crystal & symmetry & method & result \\
\hline
trigonal HfSnS₄ & #164 & DFT (LDA) & unit-cell volume 127.1 Å³; number of formula units Z 1; volume per atom 21.19 Å³ \\
orthorhombic IrGe & #62 & DFT (LDA) & unit cell volume (8 atoms) 122.4 Å³ \\
cubic Cu₆Zn₂N & #225 & r2SCAN+rVV10 & volume of the conventional unit cell 414.5 Å³; number of atoms in the cell 36 \\
Ba2DyCu3O7 & Pmmm & DFT-r2SCAN & unit-cell volume 171.7 Å³; number of formula units Z 1 \\
r-BN & R3m & GFN1-xTB (tight binding) & volume of the conventional unit cell (hexagonal axes) 55.46 Å³; number of atoms in the cell 6; volume per atom 9.244 Å³ \\
CaLa2SnO6 & R-3 & WC & volume of the conventional unit cell (hexagonal axes) 435.1 Å³; number of formula units Z 3; volume per atom 14.50 Å³ \\
triclinic C₂₂H₁₂O₂ & #1 & r2SCAN+D3(BJ) & unit cell volume 685.9 Å³; number of atoms in the cell 72 \\
BaPt4As6 & C2/c & DFT-r2SCAN & volume of the conventional unit cell 885.7 Å³; number of atoms in the cell 44; volume per atom 20.13 Å³ \\
monoclinic Ga₄In₄As₆BiSb & #6 & PET-OMAD-S (machine-learned potential) & unit cell volume 435.6 Å³; number of formula units Z 1 \\
orthorhombic HfZrN₂ & #59 & PET-OMAD-S (machine-learned potential) & unit cell volume 92.30 Å³; number of formula units Z 2 \\
hexagonal NbIrCo & #194 & AM05 & cell volume 81.93 Å³; number of formula units Z 2 \\
tetragonal InGaN₂ & #115 & PET-OMAD-S (machine-learned potential) & volume of the unit cell 53.38 Å³; number of formula units Z 1; volume per atom 13.34 Å³ \\
Mg4Te3Se & Cm & PET-OMAD-S (machine-learned potential) & unit-cell volume 502.2 Å³; number of atoms in the cell 16 \\
rhombohedral LiAl₂NbO₆ & #146 & DFT-r2SCAN & conventional cell volume (hexagonal axes) 283.6 Å³; number of atoms in the cell 30; volume per atom 9.454 Å³ \\
hexagonal In₂GaAlO₆ & #187 & SevenNet-l3i5+D3(BJ) (machine-learned potential) & conventional cell volume 114.3 Å³; number of atoms in the cell 10 \\
zinc-blende CdSe & F-43m & DFT-PBEsol & unit cell volume (Z = 4) 225.9 Å³; volume per atom 28.24 Å³ \\
CsRbSiTe2S & C2/m & r2SCAN+rVV10 & cell volume V (24 atoms) 938.2 Å³ \\
LaNiSi & P4/nmm & r2SCAN+rVV10 & volume of the conventional unit cell (Z = 2) 118.9 Å³ \\
C15 CaAl₂ & #227 & OFR2 & unit cell volume 501.1 Å³; number of atoms in the cell 24 \\
trigonal LiCdVF₆ & #163 & DFT-HSE06 & cell volume 221.6 Å³; number of formula units Z 2 \\
orthorhombic CaGa₂S₂Se₂ & #66 & DFT-r2SCAN & unit cell volume (28 atoms) 667.6 Å³ \\
orthorhombic Sc₃GaAl₂P₆ & #21 & PET-OMAD-S (machine-learned potential) & unit-cell volume (Z = 2) 472.3 Å³ \\
cubic Sc₃SnO & #221 & DFT-r2SCAN & cell volume V (Z = 1) 87.72 Å³ \\
monoclinic Mg₃ScAlSiO₈ & #8 & DFT-HSE06 & volume of the unit cell 289.7 Å³; number of formula units Z 2 \\
Cs3Bi2Br9 & P-3m1 & DFT-r2SCAN & unit cell volume 556.4 Å³; number of formula units Z 1 \\
tetragonal MoTc₂Ge & #131 & DFT-r2SCAN & unit cell volume (Z = 2) 115.8 Å³ \\
cubic K₂TaCl₆ & #225 & DFT-PBE & volume of the conventional unit cell 971.2 Å³; number of atoms in the cell 36 \\
MoTe2 & Pa-3 & DFT-PBE & unit-cell volume (12 atoms) 309.2 Å³ \\
LiInO2 & I-42d & DFT-r2SCAN & cell volume (Z = 4) 205.5 Å³ \\
monoclinic C₁₆H₁₃Br₂NO & #11 & r2SCAN+rVV10 & volume of the conventional unit cell 677.2 Å³; number of formula units Z 2 \\
cubic Tl₂CuAlF₆ & #225 & DFT-r2SCAN & volume of the unit cell (40 atoms) 562.0 Å³; volume per atom 14.05 Å³ \\
hexagonal ZrCl₃ & #193 & DFT-PBEsol & unit-cell volume 234.9 Å³; number of formula units Z 2 \\